Q: What does WC give for orthorhombic Cu2MnZrS4 in Fmm2 (remark: doubtful: it includes the strain energy of another functional's geometry)?
A: The E_form is -0.77 eV per atom.

Task: estimate the DFT (r2SCAN) result for ScZr2Au6 in C2/m.
Answer: E_form -0.68 eV per atom

Task: estimate the DFT (r2SCAN) result for orthorhombic Ba2SiO4 in Pnma.
Answer: E_form -3.27 eV per atom
When it is measured, the formation enthalpy is -2287.8 kJ/mol, or -3.3874 eV/atom (298 K).

Q: What does WC give for B1 beryllium monoxide?
A: The E_form is -2.38 eV per atom.
In the lab, BeO (P63mc) shows a formation enthalpy of -599 kJ/mol (298 K).

Task: estimate the r2SCAN+rVV10 result for trigonal Mg3AgSb3 in P3m1.
Answer: E_form -0.32 eV per atom

Q: What does DFT (r2SCAN) give for cubic PrOs4Sb12 in Im-3?
A: The E_form is -0.23 eV per atom.

Task: estimate the DFT (LDA) result for hexagonal MgAu5 in P-62m (remark: doubtful: it includes the strain energy of another functional's geometry).
Answer: E_form -0.25 eV per atom

Q: What does DFT (PBEsol) give for NbV3O in P4/mmm?
A: The E_form is -0.85 eV per atom.

Task: estimate the DFT (PBEsol) result for orthorhombic Ca2ThTe4 in Cmmm.
Answer: E_form -1.40 eV per atom

Task: estimate the DFT (r2SCAN) result for rhombohedral Nb4W3 in R-3m.
Answer: E_form -0.04 eV per atom

Q: What does r2SCAN+rVV10 give for hexagonal C6O3N6 in P6_3/m?
A: The E_form is -0.20 eV per atom.

Q: What does DFT (r2SCAN) give for cubic La8Co in Fm-3m?
A: The E_form is 0.00 eV per atom.

Q: What does DFT (r2SCAN) give for monoclinic Ta6B4C5 in C2/m?
A: The E_form is -0.57 eV per atom.

Q: What does DFT (r2SCAN) give for AgAu5Al in P4/mmm?
A: The E_form is -0.17 eV per atom.

Task: estimate the RPA@r2SCAN result for rhombohedral WB2 (tungsten diboride) in R-3m.
Answer: E_form -0.32 eV per atom

Task: estimate the r2SCAN+U result for La2Cu2O5 in Pbam.
Answer: E_form -2.44 eV per atom

Q: What does DFT (r2SCAN) give for CsK4ReO6 in C2/m?
A: The E_form is -1.81 eV per atom.

Task: estimate the DFT (r2SCAN) result for rhombohedral HfTi2MnCo8 in R3m.
Answer: E_form -0.24 eV per atom

Task: estimate the DFT (r2SCAN) result for Zr4MoAl3 in P4/mmm.
Answer: E_form -0.35 eV per atom

Q: What does revPBE+D3 give for α-Li2IrO3 in C2/m?
A: The E_form is -1.39 eV per atom.

Task: estimate the vdW-DF3-opt2 result for Sb3TeBr7 in P3m1.
Answer: E_form -0.51 eV per atom

Q: What does DFT (PBEsol) give for tetragonal Mg2GeO4 (magnesium orthogermanate) in I-42d?
A: The E_form is -2.38 eV per atom.

Q: What does DFT (PBEsol) give for orthorhombic Mn5Co6Zn in Cmmm?
A: The E_form is 0.00 eV per atom.

Task: estimate the DFT (r2SCAN) result for triclinic SrWO2N in P1.
Answer: E_form -2.20 eV per atom

Task: estimate the hybrid DFT (HSE06) result for InBi3STe5 in Cm (remark: doubtful: it includes the strain energy of another functional's geometry).
Answer: E_form -0.30 eV per atom

Task: estimate the BEEF-vdW result for orthorhombic MgCr2O4 (magnesium chromite) in Cmcm.
Answer: E_form -2.18 eV per atom
As measured, MgCr2O4 (spinel, Fd-3m) has a formation enthalpy of -1771.1 kJ/mol (298 K).

Task: estimate the DFT (r2SCAN) result for monoclinic Mg8Pt2In in C2/m.
Answer: E_form -0.47 eV per atom

Task: estimate the r2SCAN+U result for Cs2LiMnO4 in Cmc21.
Answer: E_form -1.89 eV per atom

Task: estimate the DFT (r2SCAN) result for cubic La21Co8Sn7C12 in Fm-3m.
Answer: E_form -0.52 eV per atom

Task: estimate the DFT (PBEsol) result for monoclinic RuZr5N5 in C2/m.
Answer: E_form -1.33 eV per atom

Q: What does r2SCAN+U give for BaSrFe2O6 in P4/mmm?
A: The E_form is -2.20 eV per atom.

Task: estimate the DFT (r2SCAN) result for tetragonal PtCu2In in I-4m2.
Answer: E_form -0.25 eV per atom